compound & symmetry & case & method & result \\
\hline
BeCdSeTe & Pmm2 & - & HSE06 & lowest zone-center optical phonon frequency (negative if imaginary) 68.97 cm^-1 \\
RuPt$_5$ & #65 & - & PBEsol & lowest zone-center optical phonon frequency (negative if imaginary) 102.8 cm^-1 \\
HgV$_2$O$_6$ & #38 & - & PBEsol & lowest zone-center optical phonon frequency (negative if imaginary) 20.42 cm^-1 \\
MgHgO2 & Pmmn & - & MACE-MPA-0 (machine-learned potential) & lowest zone-center optical phonon frequency (negative if imaginary) 48.27 cm^-1 \\
Au2Ag8InSb & C2/m & at 10 GPa & r2SCAN & lowest zone-center optical phonon frequency (negative if imaginary) 61.02 cm^-1 \\
Ag2AuSbTe4 & I-42m & - & PBEsol & lowest zone-center optical phonon frequency (negative if imaginary) 27.32 cm^-1 \\
CoZn$_2$Al$_6$ & #189 & - & PBEsol & lowest zone-center optical phonon frequency (negative if imaginary) 84.02 cm^-1 \\
GaGeO$_3$ & #162 & - & r2SCAN & lowest zone-center optical phonon frequency (negative if imaginary) 176.7 cm^-1; isotropic average of the lattice thermal conductivity tensor at 300 K 37.03 W/(m K); basal-plane (⊥ c) lattice thermal conductivity at T = 300 K 44.34 W/(m K); orientation-averaged phonon thermal conductivity at 300 K for isotopically pure material 37.97 W/(m K) \\
SiGe$_9$ & #119 & ε_[110] = +0.8%, uniaxial & HSE06 & lowest zone-center optical phonon frequency (negative if imaginary) 67.41 cm^-1 \\
Sr$_2$GeSiN$_4$ & #82 & - & PET-OMAD-S+D3(BJ) (machine-learned potential) & lowest zone-center optical phonon frequency (negative if imaginary) 129.8 cm^-1 \\
SnSi$_5$ & #119 & - & WC & lowest zone-center optical phonon frequency (negative if imaginary) 80.19 cm^-1 \\
Ti$_3$Ir$_2$NiAl$_3$ & #189 & - & BEEF-vdW & lowest zone-center optical phonon frequency (negative if imaginary) 95.09 cm^-1 \\
NbVC & #11 & - & PBEsol & lowest zone-center optical phonon frequency (negative if imaginary) 162.0 cm^-1 \\
Mg$_3$TiRh$_4$ & #123 & - & r2SCAN & lowest zone-center optical phonon frequency (negative if imaginary) 126.5 cm^-1 \\
YZrB4 & P6/mmm & - & PET-OMat-S (machine-learned potential) & lowest zone-center optical phonon frequency (negative if imaginary) 190.4 cm^-1 \\
Lu$_2$Y$_2$GaN$_5$ & #166 & - & r2SCAN & lowest zone-center optical phonon frequency (negative if imaginary) 51.27 cm^-1; orientationally averaged electronic relative permittivity ε$_r$,∞ 9.007; long-wavelength refractive index n$_∞$ averaged over polarisation directions 3.001 \\